Computed values

At the r2SCAN and r2SCAN+rVV10 level, triclinic Ga2 S2 Te2 Zn1 [#1] shows a static dielectric constant ε_0 of 10.5.